Computed values

Ba2OF2 (space group Ibam); r2SCAN meta-GGA; mean Bader atomic volume of barium: 27.1 Å^3; mean Bader atomic volume of oxygen: 20.7 Å^3; mean Bader atomic volume of fluorine: 18.4 Å^3
PmAsO4 (space group I4_1/amd); r2SCAN meta-GGA; mean Bader atomic volume of promethium: 15.2 Å^3; mean Bader atomic volume of arsenic: 7.7 Å^3; mean Bader atomic volume of oxygen: 15.4 Å^3
CaFeOSe (space group Cmc2_1); r2SCAN meta-GGA; mean Bader atomic volume of calcium: 13.2 Å^3; mean Bader atomic volume of iron: 13.1 Å^3; mean Bader atomic volume of oxygen: 14.9 Å^3; mean Bader atomic volume of selenium: 33.9 Å^3
C16H10BrF3N2O (space group P-1); r2SCAN+rVV10; mean Bader atomic volume of carbon: 8.5 Å^3; mean Bader atomic volume of hydrogen: 6.1 Å^3; mean Bader atomic volume of oxygen: 18.5 Å^3; mean Bader atomic volume of nitrogen: 21.6 Å^3; mean Bader atomic volume of bromine: 37.0 Å^3; mean Bader atomic volume of fluorine: 14.8 Å^3
RbAuH2F8 (space group C2/m); r2SCAN+rVV10; mean Bader atomic volume of rubidium: 26.2 Å^3; mean Bader atomic volume of gold: 11.3 Å^3; mean Bader atomic volume of hydrogen: 1.1 Å^3; mean Bader atomic volume of fluorine: 15.4 Å^3
Tl2AgNp3S8 (space group Cm); r2SCAN+rVV10; mean Bader atomic volume of thallium: 32.0 Å^3; mean Bader atomic volume of silver: 18.9 Å^3; mean Bader atomic volume of neptunium: 18.9 Å^3; mean Bader atomic volume of sulfur: 30.2 Å^3
CsNa(SH)2 (space group I4/m); r2SCAN meta-GGA; mean Bader atomic volume of cesium: 38.5 Å^3; mean Bader atomic volume of sodium: 10.6 Å^3; mean Bader atomic volume of hydrogen: 7.8 Å^3; mean Bader atomic volume of sulfur: 37.9 Å^3
Ba3SrAu3 (space group P2_1/m); r2SCAN meta-GGA; mean Bader atomic volume of barium: 41.5 Å^3; mean Bader atomic volume of strontium: 21.6 Å^3; mean Bader atomic volume of gold: 46.0 Å^3